First-principles data

## SmGaTe2 [P2_1/m, No. 11]
HSE06+D3 results
unit cell volume: 208.2 Å³
number of formula units Z: 2

## majindeite (Mg2Mo3O8)
r2SCAN+U results
unit cell volume: 297.2 Å³
number of atoms in the cell: 26

## InGaB2N4 [Amm2]
MACE-MPA-0 (machine-learned potential) results
unit cell volume: 150.5 Å³
number of atoms in the cell: 16
volume per atom: 9.406 Å³

## RbTlEr4Ta2W4O24 [P2, No. 3]
PBE0 results
unit cell volume: 478.1 Å³
number of formula units Z: 1
volume per atom: 13.28 Å³

## VFeAs2 [Pmn2_1, No. 31]
r²SCAN results
unit cell volume: 119.2 Å³
number of formula units Z: 2

## NiCo2MnO6 [R3, No. 146]
r2SCAN+U results
unit cell volume (hexagonal axes, 30 atoms): 270.6 Å³

## PdSeS [P2_1/c, No. 14]
rev-vdW-DF2 results
unit cell volume (12 atoms): 247.9 Å³

## Sc3Zn2In [P4/mmm, No. 123]
r²SCAN results
unit cell volume: 118.3 Å³
number of formula units Z: 1
volume per atom: 19.72 Å³

## hexagonal LiZnSb
r2SCAN+rVV10 results
unit cell volume (6 atoms): 119.7 Å³
volume per atom: 19.95 Å³

## TiSiO4 [Cmmm, No. 65]
PW91+U results
unit cell volume (Z = 2): 113.7 Å³

## ZrFeSi [Pnma, No. 62]
GGA-PBE results
unit cell volume (Z = 4): 178.8 Å³

## Mg3ZnAl2P2N8 [P1, No. 1]
HSE results
unit cell volume: 170.0 Å³
number of atoms in the cell: 16

## ZrSiO4 [Cmmm, No. 65]
PBEsol+U results
unit cell volume (12 atoms): 123.3 Å³

## Re2S3Se [Pm, No. 6]
LDA results
unit cell volume (6 atoms): 106.3 Å³

## IrInH6 [C2]
r2SCAN+rVV10 results
unit cell volume (16 atoms): 163.4 Å³

## BP [P6_3/mmc, No. 194]
LDA results
unit cell volume (Z = 2): 61.23 Å³